[r2SCAN] Bi2(SeO3)3 (P21/c), (10-1) surface, ending in O over O and 2 Se: shift of the outer O atoms toward the vacuum, relative to the slab midplane = 0.00 Å
[MS-PBEl] CN3VZr3 (#123), using the Zr3HfCN3 cell parameters: theoretical band-gap energy = 0.00 eV
[r2SCAN with HSE06 band edges] Br3Cu3P4S3 (#62), O at the Br position, Wyckoff 8d, x = 0.2, y = 0.05, z = 0.84: number of singly occupied orbitals in the +1 charge state = 0.00, number of singly occupied orbitals in the 0 charge state = 1, number of singly occupied orbitals in the -1 charge state = 0.00
[HSE06] Ag5F8In (#12): theoretical smallest direct gap = 2.312 eV
[HSE06+D3] SSb3ScSe4Te (#6): volume per atom = 27.6 Å3/atom
[HSE06] CdGe2ZnO4 (Imm2): theoretical smallest direct gap = 2.243 eV
[r2SCAN+rVV10] Ba2GeSnTe5 (#36): mean Bader charge on barium atoms = 1.40 e, mean Bader charge on tin atoms = 0.75 e, mean Bader charge on germanium atoms = 0.40 e, mean Bader charge on tellurium atoms = -0.79 e
[r2SCAN] CaCu3Ge4O12 (#204): bulk modulus K = 235 GPa
[r2SCAN+U+rVV10 shifted to the HSE06 gap] Cl3MoSe (#15): theoretical energy difference ΔE (absorption onset minus band gap) = 0.06 eV, direct absorption onset at α = 10 μm⁻¹ = 3.05 eV, α_direct at λ = 589 nm = 0.00 per μm, theoretical maximum power conversion efficiency of a 0.5 μm thick solar cell from direct absorption = 8.2 %
[PBEsol] ZnY2SiN4 (I-42m): average electron effective mass = 0.27 m₀
[r2SCAN] non-crystalline (Al2O3)0.754(ZrO2)0.246 (remark: a learned potential made the glass): DC dielectric constant = 11.184
[r2SCAN] Ag4InY5 (#123): ωp = 3.87 eV, √⟨v_F²⟩ = 4.53 ×10⁵ m/s, ρλ = 16.2 ×10⁻¹⁶ Ω m², ħω_p,min = 3.36 eV, largest intraband plasma frequency = 4.11 eV, figure of merit ρλ along the optimal transport axis = 14.4 ×10⁻¹⁶ Ω m²
[PBE0] BiGaO6Te (#149): magnetization M = 0.00 μB per atom
[r2SCAN] Ge4Li15 (#220): density of states at the Fermi level = 0.33 per eV per atom
[HSE06] Ru2S3Se (#4): theoretical band-gap energy = 1.50 eV
[BEEF-vdW] sillenite-type Bi12GeO20: formation enthalpy = -1.29 eV per atom